DFT results

r2SCAN+U and HSE06 gives CaNi2O4 in P2/c, No. 13 an electronic part of the relative permittivity (εel) of 5.25, an ionic contribution to the dielectric constant of 4.72, a RI of 2.29, an optical anisotropy Δn of 0.583, a below-bandgap Fresnel reflectance of 0.154 and an αe of 10.9 Å³ per formula unit.
r2SCAN+U and HSE06 predicts that CaV3O5 in P2_1/m, No. 11 has an electronic part of the relative permittivity (εel) of 5.85, an ionic contribution to the dielectric constant of 37.7, a RI of 2.42, an optical anisotropy Δn of 0.495, a below-bandgap Fresnel reflectance of 0.172 and an αe of 14.0 Å³ per formula unit.
HSE06 predicts that Cu2WSe4 in P-42m, No. 111 has an electronic part of the relative permittivity (εel) of 6.12, a RI of 2.47, an optical anisotropy Δn of 0.336, a below-bandgap Fresnel reflectance of 0.180 and an αe of 25.2 Å³ per formula unit.
r2SCAN predicts that SrBi2Te4 in R-3m, No. 166 has an electronic part of the relative permittivity (εel) of 13.67.
r2SCAN predicts that Al8SiO14 in Pmc2_1, No. 26 has an electronic part of the relative permittivity (εel) of 2.64, an ionic contribution to the dielectric constant of 3.64, a RI of 1.62, an optical anisotropy Δn of 0.026, a below-bandgap Fresnel reflectance of 0.056 and an αe of 21.9 Å³ per formula unit.
HSE06 gives FeTiSbO6 in P42nm an electronic part of the relative permittivity (εel) of 5.05, a RI of 2.25, an optical anisotropy Δn of 0.149, a below-bandgap Fresnel reflectance of 0.148 and an αe of 13.4 Å³ per formula unit.
HSE06 gives InSe3 in P1, No. 1 an electronic part of the relative permittivity (εel) of 7.36, a RI of 2.71, an optical anisotropy Δn of 0.379, a below-bandgap Fresnel reflectance of 0.213 and an αe of 18.8 Å³ per formula unit.
r2SCAN gives Li6BeZrF12 in I41/amd (remark: has imaginary modes) an electronic part of the relative permittivity (εel) of 2.10, a RI of 1.45, an optical anisotropy Δn of 0.005, a below-bandgap Fresnel reflectance of 0.033, an αe of 12.6 Å³ per formula unit and a highest LO frequency of the IR-active modes of 836 cm^-1.
r2SCAN gives MgBeS2 in I-42d, No. 122 an electronic part of the relative permittivity (εel) of 4.36, an ionic contribution to the dielectric constant of 2.83, a RI of 2.09, an optical anisotropy Δn of 0.002, a below-bandgap Fresnel reflectance of 0.124 and an αe of 9.16 Å³ per formula unit.
r2SCANh predicts that RbScO2 in P6_3/mmc, No. 194 has an electronic part of the relative permittivity (εel) of 3.60, a minimum optical phonon frequency at q = 0 of 70 cm^-1 and a highest zone-centre vibrational frequency including the LO shift of 614 cm^-1.
r2SCAN+U and HSE06 gives ZnFeGaO4 in Imma, No. 74 an electronic part of the relative permittivity (εel) of 4.19, an ionic contribution to the dielectric constant of 8.31, a RI of 2.05, an optical anisotropy Δn of 0.061, a below-bandgap Fresnel reflectance of 0.118 and an αe of 9.09 Å³ per formula unit.
HSE06 predicts that CoCr2O4 spinel has an electronic part of the relative permittivity (εel) of 4.70, a RI of 2.17, an optical anisotropy Δn of 0.000, a below-bandgap Fresnel reflectance of 0.136 and an αe of 9.59 Å³ per formula unit.
r2SCAN gives Ba2Ag2TeSeF2 in P4mm an electronic part of the relative permittivity (εel) of 5.37, an ionic contribution to the dielectric constant of 8.48, a RI of 2.32, an optical anisotropy Δn of 0.290, a below-bandgap Fresnel reflectance of 0.158 and an αe of 27.0 Å³ per formula unit.
r2SCAN gives LiNbO3-type MgTiO3 in R3c an electronic part of the relative permittivity (εel) of 4.69, an ionic contribution to the dielectric constant of 17.2, a RI of 2.17, an optical anisotropy Δn of 0.113, a below-bandgap Fresnel reflectance of 0.136 and an αe of 6.71 Å³ per formula unit. As measured, MgTiO3 (geikielite (hexagonal), R-3) has a refractive index of 2.19 (mean index).
r2SCAN and HSE06 predicts that vaterite-type GdBO3 in C2/c, No. 15 has an electronic part of the relative permittivity (εel) of 3.32, an ionic contribution to the dielectric constant of 8.67, a RI of 1.82, an optical anisotropy Δn of 0.015, a below-bandgap Fresnel reflectance of 0.085 and an αe of 5.89 Å³ per formula unit. In experiments on GdBO3 (phase not stated), the refractive index is 1.831 (at 589 nm, greatest principal value).
r2SCANh gives PrNdW2N6 in P2_1/m, No. 11 an electronic part of the relative permittivity (εel) of 6.24, a minimum optical phonon frequency at q = 0 of 26 cm^-1 and a highest zone-centre vibrational frequency including the LO shift of 1005 cm^-1.